DFT results

| Compound | Symmetry | Case | Method | Remark | Result |
|---|---|---|---|---|---|
| Mg₃Zn₃S₅Se | No. 8 | (010)-oriented surface, 11.8 Å film | LDA | doubtful: it includes the strain energy of another functional's geometry | surface energy per unit area 0.69 J m⁻² |
| TmFe₄Si₂ | No. 58 | - | r2SCAN | - | EFG Vzz (Si) 1.18 ×10²¹ V/m²; asymmetry parameter of the electric field gradient at Si 0.49 |
| SrNi₄O₈ | No. 166 | - | HSE06 | - | computed minimum direct energy gap 1.71 eV; volumetric mass density 4.54 g/cm^3; energy above the lowest-energy combination of other phases 99 meV per atom |
| YAu₂ZnAl₂ | No. 164 | - | r2SCAN | - | N_4d(EF) of Y in states/(eV·Y atom) 1.01; N_5d(EF) of Au in states/(eV·Au atom) 0.10; N_3d(EF) of Zn in states/(eV·Zn atom) 0.012; N_3p(EF) of Al in states/(eV·Al atom) 0.44 |
| Sc₃Al | No. 221 | - | r2SCAN | - | reflectance at 450 nm 43 %; reflectance at 550 nm 57 %; reflectance at 633 nm 60 %; reflectance at 650 nm 60 % |
| VWP₂ | No. 26 | - | r2SCAN | - | computed VBM–CBM gap 0.00 eV |
| Y₄Fe₂InGe₄ | No. 12 | - | r2SCAN | - | yttrium 4d occupation number per atom 2.2; occupied Y 4d band centre relative to EF -2.48 eV; iron 3d occupation number per atom 6.7; occupied Fe 3d band centre relative to EF -2.76 eV; indium 5s occupation number per atom 1.1; occupied In 5s band centre relative to EF -6.06 eV |
| ScInAl₂N₄ | No. 12 | - | PET-OMat-S (machine-learned potential) | - | Voigt–Reuss–Hill shear modulus 132.1 GPa; isotropic Young's modulus in the Voigt–Reuss–Hill (VRH) scheme 324.6 GPa; Poisson's ratio (Voigt–Reuss–Hill average) 0.228; longitudinal sound velocity vl (polycrystalline) 8.314 km s⁻¹; transverse acoustic velocity vT in polycrystalline form 4.933 km s⁻¹; ΘD (elastic) 747.2 K |